r²SCAN run on BaLa2Si2O8 (space group #15) finished: unit cell volume (Z = 4) = 688.5 Å³
r2SCAN+D3(BJ) run on ZrCu2Zn (space group #225) finished: unit cell volume = 229.1 Å³, number of formula units Z = 4
PET-MAD-S 1.6 (machine-learned potential) run on HfTa2Nb2C5 (space group #44) finished: unit cell volume (Z = 2) = 227.8 Å³, volume per atom = 11.39 Å³
r²SCAN run on Cs2MgPbTe4 (space group #121) finished: unit cell volume = 652.9 Å³, number of formula units Z = 2
GGA-PBEsol run on Pb7Bi4Se13 (space group #12) finished: unit cell volume (Z = 2) = 1373 Å³
HSE run on ZrPdZn2 (space group #44) finished: unit cell volume (Z = 2) = 130.0 Å³, volume per atom = 16.25 Å³
GGA-PBEsol run on HfMoNb (space group I4mm) finished: unit cell volume (6 atoms) = 106.9 Å³
PET-OMat-S (machine-learned potential) run on Ti2SnO6 (space group C2) finished: unit cell volume (18 atoms) = 359.6 Å³
SevenNet-0 (machine-learned potential) run on FeCo5Ga4 (space group P4/mmm) finished: unit cell volume = 119.1 Å³, number of atoms in the cell = 10
GGA-PBEsol run on CsCuC2 (space group #131) finished: unit cell volume (Z = 2) = 217.8 Å³
rVV10 run on HfTe2 (space group #194) finished: unit cell volume = 189.6 Å³, number of atoms in the cell = 6
HSE run on NiAs-type PtSn (space group P63/mmc) finished: unit cell volume = 80.58 Å³, number of formula units Z = 2